Ca2HfTiO6 (space group R3, No. 146) by r2SCAN meta-GGA => conventional cell volume (hexagonal axes) 382.8 Å³, number of formula units Z 3
Li3NbS2Te2 (space group Cmm2, No. 35) by DFT (PBE) => unit cell volume 428.8 Å³, number of formula units Z 2
Cd6Se5S (space group P-62m, No. 189) by DFT (PBEsol) => unit cell volume 267.3 Å³, number of atoms in the cell 12
LiScCr2O4 (space group Pmmm, No. 47) by DFT (PBE) => cell volume V 85.03 Å³, number of formula units Z 1, volume per atom 10.63 Å³
MnV4O5 (space group P63/mmc) by r2SCAN+U => unit-cell volume 204.4 Å³, number of formula units Z 2
Cu2Co3Ni3 (space group P4mm, No. 99) by DFT (PBEsol) => cell volume V 84.99 Å³, number of atoms in the cell 8, volume per atom 10.62 Å³
monoclinic HfO2 (space group P2_1/c, No. 14) by DFT (PBE) => unit-cell volume (Z = 4) 140.0 Å³
ZnFeO2 (space group P4/mmm, No. 123) by DFT (PBE) => volume of the unit cell (Z = 1) 41.82 Å³, volume per atom 10.46 Å³
MgLa2SiO6 (space group I4/m) by rMS-RPBEl => unit cell volume (Z = 2) 225.9 Å³
Ta2Si (space group P4/nmm, No. 129) by DFT (PBEsol) => unit cell volume (Z = 2) 97.33 Å³
CdZnF4 (space group I4_1/a, No. 88) by PET-OMat-S (machine-learned potential) => volume of the unit cell 316.5 Å³, number of atoms in the cell 24
Sc2InAl2N5 (space group R-3m, No. 166) by DFT-LDA => unit cell volume (hexagonal axes) 302.1 Å³, number of formula units Z 3
Re4Se3Te5 (space group Pm) by PBE+D3(BJ) => unit cell volume 269.1 Å³, number of atoms in the cell 12
K2TaNbO6 (space group R3m) by DFT (PBE) => cell volume (hexagonal axes) 397.1 Å³, number of formula units Z 3, volume per atom 13.24 Å³
GaAl2BP4 (space group P3m1, No. 156) by r2SCAN meta-GGA => cell volume V (Z = 1) 146.4 Å³
SnSi2Ge3 (space group P3m1, No. 156) by MACE-MPA-0 (machine-learned potential) => volume of the unit cell (6 atoms) 144.2 Å³, volume per atom 24.04 Å³